Simulation summary

Formula & Space group & Functional & Result \\
\hline
Rb$_{7}$Fe$_{2}$F$_{11}$ & I4/mmm & r2SCAN+U & cell volume V 764.8 Å³; number of formula units Z 2 \\
PdAuSn$_{6}$ & R$\bar{3}$ & MACE-MPA-0 (machine-learned potential) & unit-cell volume (hexagonal axes) 607.0 Å³; number of formula units Z 3; volume per atom 25.29 Å³ \\
VTaGe & P$\bar{6}$2m & optPBE-vdW & unit cell volume (9 atoms) 140.6 Å³; volume per atom 15.62 Å³ \\
LiSbSe$_{2}$ & R$\bar{3}$m & PET-OMat-S (machine-learned potential) & cell volume V (hexagonal axes) 281.9 Å³; number of formula units Z 3; volume per atom 23.49 Å³ \\
PaNiP & I4$_{1}$md & r²SCAN & cell volume (12 atoms) 200.8 Å³; volume per atom 16.73 Å³ \\
Ge4S5Se2Te & Cm & GGA-PBE & unit cell volume 550.7 Å³; number of formula units Z 2; volume per atom 22.95 Å³ \\
BaTiO(BO$_{3}$)F & P6$_{3}$ & r²SCAN & cell volume V (Z = 2) 205.0 Å³; volume per atom 12.81 Å³ \\
Hf2CuSi3 & P-4m2 & r²SCAN & volume of the unit cell 92.04 Å³; number of atoms in the cell 6 \\
ZrNbAl$_{4}$ & F$\bar{4}$3m & r²SCAN & unit cell volume (24 atoms) 399.1 Å³ \\
AgCuCdSiS$_{4}$ & I$\bar{4}$ & HSE & volume of the unit cell 333.9 Å³; number of formula units Z 2 \\
rock salt hafnium mononitride & - & r²SCAN & conventional cell volume (8 atoms) 91.83 Å³; volume per atom 11.48 Å³ \\
ScGeSe3 & Cmc21 & rVV10 & cell volume V 496.9 Å³; number of formula units Z 4; volume per atom 24.85 Å³ \\
LiSi8BO18 & P1 & r²SCAN & unit cell volume 1063 Å³; number of atoms in the cell 56 \\
Be$_{3}$Y$_{2}$As$_{4}$ & P$\bar{6}$m2 & GGA-PBE & volume of the unit cell (Z = 1) 197.6 Å³; volume per atom 21.95 Å³ \\
Li2Ba2ZrS5 & C2/m & PET-OMat-S (machine-learned potential) & cell volume V (20 atoms) 475.3 Å³ \\
zinc blende aluminium phosphide & F$\bar{4}$3m & GFN1-xTB (tight binding) & cell volume V (Z = 4) 172.0 Å³ \\
Li$_{2}$MgCl$_{2}$Br$_{2}$ & Cmmm & r2SCAN+D4 & unit cell volume (14 atoms) 296.0 Å³ \\
LaInPb$_{5}$ & Cm & r²SCAN & conventional cell volume (Z = 2) 423.2 Å³ \\
V$_{5}$Tl & Cmmm & PET-OMat-S (machine-learned potential) & cell volume 179.5 Å³; number of atoms in the cell 12; volume per atom 14.96 Å³ \\
Ca$_{3}$CS & Pm$\bar{3}$m & PBEsol+D3(BJ) & volume of the unit cell (5 atoms) 109.2 Å³; volume per atom 21.84 Å³ \\
Ru$_{3}$SiGe$_{4}$ & P3m1 & PET-OMat-S (machine-learned potential) & unit cell volume 144.9 Å³; number of formula units Z 1 \\
Na4Ga3Si3O12Cl & P-43n & r²SCAN & conventional cell volume 714.8 Å³; number of atoms in the cell 46; volume per atom 15.54 Å³ \\
K$_{2}$ZnSnBi$_{2}$ & P3m1 & HSE & unit cell volume (Z = 1) 232.6 Å³ \\
Sc$_{4}$InBiO & Cmcm & r²SCAN & unit cell volume (Z = 4) 578.5 Å³; volume per atom 20.66 Å³ \\
TaWS4 & Pmma & rVV10 & volume of the conventional unit cell (12 atoms) 231.9 Å³ \\
CaHf$_{2}$Pt$_{2}$ & I4/mmm & r²SCAN & unit cell volume (10 atoms) 226.1 Å³ \\
K$_{2}$LiYF$_{6}$ & Fm$\bar{3}$m & r²SCAN & cell volume V 588.4 Å³; number of atoms in the cell 40 \\
W3TiC2Ge2 & P3m1 & HSE & cell volume V (8 atoms) 104.9 Å³ \\
PdAgCuIn & P3m1 & GGA-PBEsol & volume of the unit cell 64.81 Å³; number of atoms in the cell 4 \\
CdZn$_{3}$Se$_{4}$ & Amm2 & r2SCAN+rVV10 & unit cell volume 381.8 Å³; number of atoms in the cell 16 \\
Ba$_{3}$Mg$_{3}$Sb$_{2}$AsH$_{3}$ & R3 & vdW-DF-C09 & unit cell volume (hexagonal axes) 862.5 Å³; number of formula units Z 3; volume per atom 23.96 Å³ \\
SrAgSb & P6$_{3}$/mmc & r2SCAN+rVV10 & unit cell volume (Z = 2) 168.1 Å³ \\